Calculated properties

1. HfAg2F7 (C2/c, #15): r2SCAN shifted to the HSE06 gap calculated absorption threshold measured from the band-gap energy 0.18 eV, direct-transition absorption onset at α = 10 × 10⁴ cm⁻¹ 0.97 eV
2. AlMnRh2 (Fm-3m, #225), (110) surface plane, terminated by AlMnRh2 over AlMnRh2: DFT (r2SCAN) outward relaxation of surface Rh atoms relative to the slab center -0.10 Å, outward relaxation of surface Mn atoms relative to the slab center 0.11 Å, outward relaxation of surface Al atoms relative to the slab center -0.04 Å
3. Y3As2Te (P-3m1, #164): r2SCAN+rVV10 average Bader volume of Y 16.0 Å^3, average Bader volume of As 33.7 Å^3, average Bader volume of Te 40.0 Å^3
4. Be12Ti (I4/mmm, #139): vdW-DF3-opt2 a-axis length 7.298 Å, lattice parameter c 4.125 Å; vs expt.: a = 7.35, c = 4.19 Å (D2b, alternative cell to larger D2a cell)